Simulation summary

1. CaInSn4 in Cmmm: r²SCAN plasma frequency 6.45 eV, rms band velocity at the Fermi level 9.36 ×10⁵ m/s, ρ·λ 11.8 ×10⁻¹⁶ Ω m², smallest intraband plasma frequency 4.55 eV, highest plasma frequency ωp in any direction 7.47 eV, figure of merit ρλ along the optimal transport axis 9.07 ×10⁻¹⁶ Ω m²
2. AmOI in P4/nmm: r2SCAN+rVV10 plasma frequency 0.51 eV, rms band velocity at the Fermi level 0.96 ×10⁵ m/s, ρ·λ 197 ×10⁻¹⁶ Ω m², smallest intraband plasma frequency 0.08 eV, highest plasma frequency ωp in any direction 0.62 eV, figure of merit ρλ along the optimal transport axis 132 ×10⁻¹⁶ Ω m²
3. YScAsTe in R3m: r2SCAN+rVV10 plasma frequency 2.94 eV, rms band velocity at the Fermi level 3.91 ×10⁵ m/s, ρ·λ 23.0 ×10⁻¹⁶ Ω m², smallest intraband plasma frequency 1.46 eV, highest plasma frequency ωp in any direction 3.46 eV, figure of merit ρλ along the optimal transport axis 17.1 ×10⁻¹⁶ Ω m²
4. scandium gallium tin nitride Sc4GaSnN2 in P-6m2: r²SCAN plasma frequency 3.89 eV, rms band velocity at the Fermi level 4.67 ×10⁵ m/s, ρ·λ 15.9 ×10⁻¹⁶ Ω m², smallest intraband plasma frequency 1.68 eV, highest plasma frequency ωp in any direction 4.62 eV, figure of merit ρλ along the optimal transport axis 11.6 ×10⁻¹⁶ Ω m²